| formula | symmetry | functional | total magnetic moment per formula unit [μB] |
|---|---|---|---|
| Mn4N3 | P4/mmm | DFT-r2SCAN | 0.54 |